{"compound": "V4Ca3SrO12", "space_group": "Pm, no. 6", "method": "r2SCAN+U+rVV10", "formation energy [eV atom⁻¹]": -2.95}
{"compound": "In3AuPt2Sc3", "space_group": "P-62m, no. 189", "method": "r2SCAN meta-GGA", "formation energy [eV atom⁻¹]": -0.94}
{"compound": "Hg3SbI3", "space_group": "Pm", "method": "DFT-LDA", "remark": "doubtful: it includes the strain energy of another functional's geometry", "formation energy [eV atom⁻¹]": -0.37}
{"compound": "RuLaGeF", "space_group": "P4/nmm, no. 129", "method": "r2SCAN meta-GGA", "formation energy [eV atom⁻¹]": -1.97}
{"compound": "anti-NiAs-type niobium nitride", "method": "HSE06 hybrid DFT", "remark": "doubtful: it includes the strain energy of another functional's geometry", "formation energy [eV atom⁻¹]": -1.26, "experimental value": "NbN (ε, hexagonal, P63/mmc): formation enthalpy -236.6 kJ/mol, or -1.226 eV/atom"}
{"compound": "Tc3Nb2Ca", "space_group": "P4/mmm, no. 123", "method": "r2SCAN meta-GGA", "formation energy [eV atom⁻¹]": 0.01}
{"compound": "Li3MnCr2O6", "space_group": "P-1", "method": "r2SCAN+U", "formation energy [eV atom⁻¹]": -2.32}
{"compound": "Nb3ScBa4O12", "space_group": "Im-3m, no. 229", "method": "r2SCAN meta-GGA", "formation energy [eV atom⁻¹]": -3.26}
{"compound": "HgZnO2", "space_group": "R-3m", "method": "r2SCAN meta-GGA", "formation energy [eV atom⁻¹]": -0.96}
{"compound": "TaTiMgNaO6", "space_group": "P21, no. 4", "method": "GGA-PBEsol", "formation energy [eV atom⁻¹]": -2.80}
{"compound": "GaCu2SmSr2O7", "space_group": "Ima2, no. 46", "method": "r2SCAN+U", "formation energy [eV atom⁻¹]": -2.42}
{"compound": "1T-germanium disulfide", "space_group": "P-3m1, no. 164", "method": "PET-OMAD-S+D3(BJ) (machine-learned potential)", "remark": "doubtful: it relaxed to a cell whose proportions differ from the given one's by over 8%", "formation energy [eV atom⁻¹]": -0.45, "experimental value": "GeS2 (phase not stated): formation enthalpy -0.4332 eV/atom (298 K)"}